DFT results

| compound | symmetry | functional | remark | BSE absorption cross-section at the first O K-edge peak [Mb] |
|---|---|---|---|---|
| orthorhombic copper cadmium vanadium oxide (CuCdVO₄) | Cmcm | the Bethe-Salpeter equation for an X-ray absorption spectrum (on r2SCAN's bands) | at one of O's 2 sites | 2.06 |